Y5ScRu6 (space group Immm, No. 71) by r2SCAN -> mean Bader charge (Y) 1.49 e, mean Bader charge (Sc) 1.51 e, mean Bader charge (Ru) -1.49 e
barysilite Pb8MnSi6O21 by r2SCAN+U -> mean Bader charge (Pb) 1.42 e, mean Bader charge (Mn) 1.57 e, mean Bader charge (Si) 3.30 e, mean Bader charge (O) -1.56 e
Mn2PuSe4 (space group Cmcm, No. 63) by r2SCAN -> mean Bader charge (Mn) 1.21 e, mean Bader charge (Pu) 1.73 e, mean Bader charge (Se) -1.03 e
ordered CuInSe0.5S1.5 (space group C2, No. 5) by r2SCAN -> mean Bader charge (Cu) 0.50 e, mean Bader charge (In) 1.25 e, mean Bader charge (Se) -0.77 e, mean Bader charge (S) -0.91 e
ruthenium(IV) bromide (RuBr4) (space group P2/m, No. 10) by r2SCAN+rVV10 -> mean Bader charge (Ru) 1.05 e, mean Bader charge (Br) -0.26 e
BPSe4 (space group I222, No. 23) by r2SCAN+rVV10 -> mean Bader charge (B) 0.84 e, mean Bader charge (P) 0.54 e, mean Bader charge (Se) -0.35 e
Mn2Pd3Au4 (space group C2/m, No. 12) by r2SCAN -> mean Bader charge (Mn) 1.05 e, mean Bader charge (Pd) -0.20 e, mean Bader charge (Au) -0.38 e
Sn2MoO6 (space group P4_2/mnm, No. 136) by r2SCAN+U -> mean Bader charge (Sn) 2.61 e, mean Bader charge (Mo) 2.43 e, mean Bader charge (O) -1.27 e
Y5Cu2Te (space group I4/mcm, No. 140) by r2SCAN -> mean Bader charge (Y) 1.31 e, mean Bader charge (Cu) -2.22 e, mean Bader charge (Te) -1.85 e
Cu2MgTe3 (space group P2_1/m, No. 11) by r2SCAN+rVV10 -> mean Bader charge (Cu) 0.06 e, mean Bader charge (Mg) 1.62 e, mean Bader charge (Te) -0.58 e
CaIn2O4 (space group Cmcm) by r2SCAN -> mean Bader charge (Ca) 1.59 e, mean Bader charge (In) 1.91 e, mean Bader charge (O) -1.35 e
ordered K0.5Li0.5AgCl2 (space group I222, No. 23) by r2SCAN+rVV10 -> mean Bader charge (K) 0.86 e, mean Bader charge (Li) 0.90 e, mean Bader charge (Ag) 0.55 e, mean Bader charge (Cl) -0.72 e
Y8RuIn2 (space group C2/m, No. 12) by r2SCAN -> mean Bader charge (Y) 1.10 e, mean Bader charge (Ru) -3.66 e, mean Bader charge (In) -2.59 e
BaRhZn4 (space group Pmma) by r2SCAN -> mean Bader charge (Ba) 1.16 e, mean Bader charge (Rh) -0.95 e, mean Bader charge (Zn) -0.05 e
Bi2In4S9 (space group P2_1/m, No. 11) by r2SCAN+rVV10 -> mean Bader charge (Bi) 1.36 e, mean Bader charge (In) 1.42 e, mean Bader charge (S) -0.94 e
Cr2Ni9Zn (space group P4/mmm) by r2SCAN -> mean Bader charge (Cr) 0.86 e, mean Bader charge (Ni) -0.22 e, mean Bader charge (Zn) 0.31 e
La2YAlC (space group P4/mmm) by r2SCAN -> mean Bader charge (La) 1.31 e, mean Bader charge (Y) 1.53 e, mean Bader charge (Al) -2.02 e, mean Bader charge (C) -2.13 e
Ni2ZnIn2 (space group P-3m1, No. 164) by r2SCAN -> mean Bader charge (Ni) -0.41 e, mean Bader charge (Zn) 0.20 e, mean Bader charge (In) 0.31 e
Gd2WO6 (space group C2/c, No. 15) by r2SCAN -> mean Bader charge (Gd) 2.21 e, mean Bader charge (W) 3.06 e, mean Bader charge (O) -1.25 e
BaGeO3 (space group C2/c) by r2SCAN -> mean Bader charge (Ba) 1.64 e, mean Bader charge (Ge) 2.42 e, mean Bader charge (O) -1.35 e
C10H12CdCl2CuN4O7 (space group P-1, No. 2) by r2SCAN+rVV10 -> mean Bader charge (Cu) 1.20 e, mean Bader charge (Cd) 1.28 e, mean Bader charge (C) 0.81 e, mean Bader charge (O) -1.24 e, mean Bader charge (N) -1.30 e, mean Bader charge (H) 0.39 e
Y3Mg11 (space group Immm, No. 71) by r2SCAN -> mean Bader charge (Y) 1.20 e, mean Bader charge (Mg) -0.26 e
PbCdI4 (space group C2/m, No. 12) by r2SCAN+rVV10 -> mean Bader charge (Pb) 0.99 e, mean Bader charge (Cd) 0.91 e, mean Bader charge (I) -0.47 e
C15H7BBr4F2N2 (space group C2/c, No. 15) by r2SCAN+rVV10 -> mean Bader charge (C) 0.11 e, mean Bader charge (H) 0.08 e, mean Bader charge (B) 2.43 e, mean Bader charge (N) -1.50 e, mean Bader charge (Br) 0.00 e, mean Bader charge (F) -0.86 e
Sr2MgZn3Si4 (space group P-4m2) by r2SCAN -> mean Bader charge (Sr) 1.37 e, mean Bader charge (Mg) 1.55 e, mean Bader charge (Zn) -0.06 e, mean Bader charge (Si) -1.03 e
LaAg2Zn10 (space group Fmmm) by r2SCAN -> mean Bader charge (La) 1.42 e, mean Bader charge (Ag) -0.42 e, mean Bader charge (Zn) -0.06 e
FeNiSb4 (space group P2/m, No. 10) by r2SCAN -> mean Bader charge (Fe) 0.02 e, mean Bader charge (Ni) -0.25 e, mean Bader charge (Sb) 0.06 e
Sc5ZrSn3 (space group P6_3/mcm, No. 193) by r2SCAN -> mean Bader charge (Sc) 1.20 e, mean Bader charge (Zr) 0.55 e, mean Bader charge (Sn) -2.18 e
Ba3Pd2Ga3 (space group Cmcm) by r2SCAN -> mean Bader charge (Ba) 1.13 e, mean Bader charge (Pd) -1.07 e, mean Bader charge (Ga) -0.42 e
Ba5PdSe4 (space group I4/mmm, No. 139) by r2SCAN+rVV10 -> mean Bader charge (Ba) 1.40 e, mean Bader charge (Pd) -1.26 e, mean Bader charge (Se) -1.43 e
strontium metagermanate (SrGeO3) (space group P2_12_12_1, No. 19) by r2SCAN -> mean Bader charge (Sr) 1.67 e, mean Bader charge (Ge) 2.40 e, mean Bader charge (O) -1.36 e
C12H10O12Pb3 (space group C2/c) by r2SCAN+rVV10 -> mean Bader charge (Pb) 1.49 e, mean Bader charge (H) 0.06 e, mean Bader charge (C) 0.85 e, mean Bader charge (O) -1.27 e